With r2SCAN meta-GGA, we obtain for TiW2Si6 [C222] a mean Bader charge (Ti) of 1.24 e, a mean Bader charge (W) of 0.17 e and a mean Bader charge (Si) of -0.27 e.
Calculations on NiV9O15 [P-1] with r2SCAN+U yield a mean Bader charge (Ni) of 1.31 e, a mean Bader charge (V) of 1.97 e and a mean Bader charge (O) of -1.27 e.
Calculations on ordered CaNiGe0.5Si0.5 [P4mm] with r2SCAN meta-GGA yield a mean Bader charge (Ca) of 1.33 e, a mean Bader charge (Ni) of -0.48 e, a mean Bader charge (Ge) of -0.96 e and a mean Bader charge (Si) of -0.73 e.
With r2SCAN+U, we obtain for Be3Mn4Si3O12S [P-43n] a mean Bader charge (Be) of 1.77 e, a mean Bader charge (Mn) of 1.48 e, a mean Bader charge (Si) of 3.32 e, a mean Bader charge (O) of -1.66 e and a mean Bader charge (S) of -1.30 e.
With r2SCAN+rVV10, we obtain for C10H10B2N4 [P21/m] a mean Bader charge (C) of 0.15 e, a mean Bader charge (H) of -0.15 e, a mean Bader charge (B) of 2.06 e and a mean Bader charge (N) of -1.02 e.
Calculations on NbPdPt2 [Pmmn] with r2SCAN meta-GGA yield a mean Bader charge (Nb) of 1.67 e, a mean Bader charge (Pd) of -0.28 e and a mean Bader charge (Pt) of -0.69 e.
With r2SCAN meta-GGA, we obtain for ScMgRuPt [F-43m] a mean Bader charge (Sc) of 1.59 e, a mean Bader charge (Mg) of 1.60 e, a mean Bader charge (Ru) of -1.22 e and a mean Bader charge (Pt) of -1.96 e.
Calculations on Zr5GaSn3 [P63/mcm] with r2SCAN meta-GGA yield a mean Bader charge (Zr) of 1.16 e, a mean Bader charge (Ga) of -1.19 e and a mean Bader charge (Sn) of -1.53 e.
With r2SCAN meta-GGA, we obtain for TiMnRuIr [F-43m] a mean Bader charge (Ti) of 1.55 e, a mean Bader charge (Mn) of 0.79 e, a mean Bader charge (Ru) of -0.79 e and a mean Bader charge (Ir) of -1.54 e.
With r2SCAN meta-GGA, we obtain for SrSc4Al5 [P4/mmm] a mean Bader charge (Sr) of 1.14 e, a mean Bader charge (Sc) of 1.30 e and a mean Bader charge (Al) of -1.27 e.
Calculations on Sc2Pd4In3 [P-3m1] with r2SCAN meta-GGA yield a mean Bader charge (Sc) of 1.62 e, a mean Bader charge (Pd) of -0.94 e and a mean Bader charge (In) of 0.18 e.
Calculations on CsK2VSe4 [I-42m] with r2SCAN+rVV10 yield a mean Bader charge (Cs) of 0.80 e, a mean Bader charge (K) of 0.82 e, a mean Bader charge (V) of 1.48 e and a mean Bader charge (Se) of -0.98 e.
With r2SCAN+rVV10, we obtain for C5H12ClGaO [P21/c] a mean Bader charge (Ga) of 1.63 e, a mean Bader charge (H) of 0.03 e, a mean Bader charge (C) of -0.01 e, a mean Bader charge (O) of -1.23 e and a mean Bader charge (Cl) of -0.66 e.
Calculations on LiRa4Sb3O12 [Im-3m] with r2SCAN meta-GGA yield a mean Bader charge (Li) of 0.93 e, a mean Bader charge (Ra) of 1.63 e, a mean Bader charge (Sb) of 2.95 e and a mean Bader charge (O) of -1.36 e.
Calculations on Co2FeF8 [Fmm2] with r2SCAN+U yield a mean Bader charge (Co) of 1.81 e, a mean Bader charge (Fe) of 2.16 e and a mean Bader charge (F) of -0.72 e.
Calculations on Na4BaPd3F12 [Im-3] with r2SCAN meta-GGA yield a mean Bader charge (Na) of 0.90 e, a mean Bader charge (Ba) of 1.74 e, a mean Bader charge (Pd) of 1.13 e and a mean Bader charge (F) of -0.73 e.
With r2SCAN meta-GGA, we obtain for Ca6AgZn [I4/mmm] a mean Bader charge (Ca) of 0.68 e, a mean Bader charge (Ag) of -2.05 e and a mean Bader charge (Zn) of -2.00 e.
With r2SCAN+U, we obtain for BaCo(PO4)2 [R-3] a mean Bader charge (Ba) of 1.71 e, a mean Bader charge (Co) of 1.82 e, a mean Bader charge (P) of 3.86 e and a mean Bader charge (O) of -1.41 e.